Computed values

Within r²SCAN, LiY3SiS7 [P63] is found to have an average Li Bader charge of 0.88 e, an average Y Bader charge of 2.05 e, an average Si Bader charge of 2.72 e and an average S Bader charge of -1.39 e.
Na$_2$WS$_4$ [I$\bar{4}$2m] was studied in r2SCAN+rVV10, where its average Na Bader charge equals 0.88 e, its average W Bader charge equals 1.83 e and its average S Bader charge equals -0.90 e.
Ti$_4$Nb$_5$In$_2$ [C2/m] was studied in r²SCAN, where its average Ti Bader charge equals 0.85 e, its average Nb Bader charge equals -0.31 e and its average In Bader charge equals -0.92 e.
ZnIrAsO$_6$ [P$\bar{3}$1c] was studied in r²SCAN, where its average Zn Bader charge equals 1.46 e, its average Ir Bader charge equals 2.03 e, its average As Bader charge equals 2.80 e and its average O Bader charge equals -1.05 e.
Within r²SCAN, MgZrTi [Cmcm] is found to have an average Mg Bader charge of 1.09 e and an average Zr Bader charge of -0.86 e.
Within r2SCAN+U+rVV10, PbMn2Br6 [C2/m] is found to have an average Pb Bader charge of 1.17 e, an average Mn Bader charge of 1.36 e and an average Br Bader charge of -0.65 e.
BaLaAsO [Pmc2$_1$] was studied in r2SCAN+rVV10, where its average Ba Bader charge equals 1.40 e, its average La Bader charge equals 1.81 e, its average As Bader charge equals -1.79 e and its average O Bader charge equals -1.41 e.
Sr$_2$CaPd$_4$Sb$_3$ [P$\bar{4}$m2] was studied in r²SCAN, where its average Sr Bader charge equals 1.42 e, its average Ca Bader charge equals 1.32 e, its average Pd Bader charge equals -0.79 e and its average Sb Bader charge equals -0.34 e.
MgHfPdAu [F$\bar{4}$3m] was studied in r²SCAN, where its average Mg Bader charge equals 1.59 e, its average Hf Bader charge equals 1.76 e, its average Pd Bader charge equals -1.48 e and its average Au Bader charge equals -1.87 e.
C19H14N2 [P-1] was studied in r2SCAN+rVV10, where its average C Bader charge equals 0.09 e, its average H Bader charge equals 0.06 e and its average N Bader charge equals -1.29 e.
InSbS4 [Imma] was studied in r²SCAN, where its average In Bader charge equals 1.43 e, its average Sb Bader charge equals 1.72 e and its average S Bader charge equals -0.79 e.
Ca$_3$Ni$_4$Ge$_4$ [I$\bar{4}$3m] was studied in r²SCAN, where its average Ca Bader charge equals 1.37 e, its average Ni Bader charge equals -0.41 e and its average Ge Bader charge equals -0.62 e.